Simulation summary

compound & space group & method & remark & result \\
\hline
Cd3SSeTe & No. 44 & PET-OMAD-S (machine-learned potential) & - & conventional cell volume (Z = 2) 346.1 Å³; volume per atom 28.84 Å³ \\
SnHfS4 & No. 74 & DFT (PBEsol) & - & conventional cell volume 547.6 Å³; number of atoms in the cell 24; volume per atom 22.82 Å³ \\
CoTiO3 & R-3 & r2SCAN0 & - & conventional cell volume (hexagonal axes, Z = 6) 304.5 Å³ \\
RuHfSr2O6 & No. 123 & r2SCAN meta-GGA & - & conventional cell volume 131.0 Å³; number of formula units Z 1 \\
FePd & R-3m & DFT (PBEsol) & - & conventional cell volume (hexagonal axes, Z = 3) 79.71 Å³; volume per atom 13.28 Å³ \\
Cs2LiAlCl6 & Fm-3m & DFT-LDA & - & conventional cell volume 931.5 Å³; number of atoms in the cell 40 \\
Cu3Ni & No. 47 & vdW-DF & - & conventional cell volume 48.63 Å³; number of atoms in the cell 4; volume per atom 12.16 Å³ \\
Pb8Ti8O23 & Pm & r2SCAN meta-GGA & - & conventional cell volume (39 atoms) 525.7 Å³; volume per atom 13.48 Å³ \\
Pt2AuTe6 & P-31m & HSE06 hybrid DFT & - & conventional cell volume (9 atoms) 227.5 Å³ \\
WNbTi2C4 & No. 194 & r2SCAN meta-GGA & - & conventional cell volume (16 atoms) 166.4 Å³ \\
PaP2 & No. 129 & r2SCAN meta-GGA & - & conventional cell volume 117.4 Å³; number of atoms in the cell 6 \\
GaInLi2Te4 & No. 82 & DFT (PBEsol) & - & conventional cell volume 493.5 Å³; number of atoms in the cell 16; volume per atom 30.84 Å³ \\
Cu5O4F & No. 28 & r2SCAN meta-GGA & - & conventional cell volume 220.2 Å³; number of formula units Z 2 \\
In2La2BaSe7 & No. 55 & r2SCANh & - & conventional cell volume 672.5 Å³; number of atoms in the cell 24 \\
Ga3CaNaP4 & No. 17 & r2SCAN meta-GGA & - & conventional cell volume (Z = 2) 371.5 Å³ \\
Pb6S5Se & No. 164 & DFT (PBEsol) & - & conventional cell volume 313.5 Å³; number of formula units Z 1 \\
Cr2PbO6 & No. 162 & HSE06 hybrid DFT & - & conventional cell volume (9 atoms) 112.3 Å³ \\
HgMg3S4 & P-4m2 & DFT (PBEsol) & - & conventional cell volume 185.8 Å³; number of formula units Z 1; volume per atom 23.22 Å³ \\
Ni7Mg2ScB2 & No. 166 & r2SCAN meta-GGA & - & conventional cell volume (hexagonal axes, 36 atoms) 420.8 Å³ \\
Al4RuCo3 & No. 229 & DFT (PBEsol) & - & conventional cell volume (Z = 2) 188.9 Å³ \\
NiTiSi4 & No. 166 & SevenNet-l3i5 (machine-learned potential) & - & conventional cell volume (hexagonal axes) 270.5 Å³; number of formula units Z 3; volume per atom 15.03 Å³ \\
PtTl2Br4Cl2 & No. 139 & DFT (PBEsol) & - & conventional cell volume (18 atoms) 500.0 Å³ \\
Ga4Co8Fe3Sc & No. 166 & r2SCAN meta-GGA & - & conventional cell volume (hexagonal axes, Z = 3) 566.9 Å³; volume per atom 11.81 Å³ \\
ZrCl4 & No. 13 & PBE+D3(BJ) & - & conventional cell volume (Z = 2) 275.5 Å³; volume per atom 27.55 Å³ \\
LiNbO2 & R3m & MACE-MPA-0 (machine-learned potential) & - & conventional cell volume (hexagonal axes, 12 atoms) 122.0 Å³ \\
TiWSe2Te2 & No. 187 & vdW-DF-C09 & - & conventional cell volume (Z = 1) 137.0 Å³ \\
Ga3SbAs2 & No. 9 & r2SCAN+rVV10 & - & conventional cell volume (Z = 8) 1168 Å³; volume per atom 24.33 Å³ \\
In5N2PSbAs & No. 8 & r2SCAN meta-GGA & - & conventional cell volume (20 atoms) 457.3 Å³ \\
AlSb & No. 223 & r2SCAN+rVV10 & - & conventional cell volume 436.6 Å³; number of atoms in the cell 12 \\
Ti3Nb3Si4 & Amm2 & PET-OMAD-S (machine-learned potential) & - & conventional cell volume (20 atoms) 303.6 Å³; volume per atom 15.18 Å³ \\
HgTeSe2 & No. 12 & DFT-LDA & doubtful: it relaxed to a cell whose proportions differ from the given one's by over 8% & conventional cell volume 204.9 Å³; number of formula units Z 2; volume per atom 25.61 Å³ \\
RhAlLi2O4 & No. 10 & r2SCAN meta-GGA & - & conventional cell volume (Z = 1) 69.86 Å³ \\